With strained cells' levels (r2SCAN, without spin-orbit coupling), we obtain for GaAl3As4 (P-43m) a valence-band deformation potential of 1.9 eV.

With strained cells' levels (r2SCAN, without spin-orbit coupling), we obtain for BiSb3Te6 (C2/m) a valence-band deformation potential of 5.4 eV.

Calculations on rhombohedral Sb2Te3 (R-3m) with strained cells' levels (r2SCAN, without spin-orbit coupling) yield a valence-band deformation potential of 5.3 eV.

With strained cells' levels (r2SCAN, without spin-orbit coupling), we obtain for CdCu2SiS4 (I-42m, No. 121) (temperature: 600, bands: hse06, carriers: holes, doping: 21) a valence-band deformation potential of 0.9 eV.